Calculated properties

BiK2LiCl6 (R3) | DFT (PBEsol) | lattice constant a 7.298 Å | lattice constant c 17.71 Å | density 3.091 g/cm³ | mean distance to the nearest neighbour 2.690 Å